First-principles data

## IIn<sub>2</sub>O<sub>8</sub>Tl (Cmmm, no. 65)
r2SCAN shifted to the HSE06 gap results
static refractive index n(0): 2.06
ε<sub>∞</sub>: 4.25
n(589 nm): 2.15
static electronic birefringence: 0.157
birefringence at a wavelength of 589 nm: 0.180
direct-transition absorption onset at α = 1 × 10⁴ cm⁻¹: 2.65 eV